Computed values

LuNbO₃ in Amm2 / r²SCAN+rVV10 / magnetic moment 0.00 μB/formula unit
SmO(OH) in P2₁ / r²SCAN (remark: 4f moments left out) / magnetic moment 0.00 μB per formula unit
rock-salt scandium monoxide / GGA-PBEsol / net moment per formula unit 0.00 μB
zinc selenite (ZnSeO₃) in Pnma / r²SCAN / net magnetic moment 0.00 μB/formula unit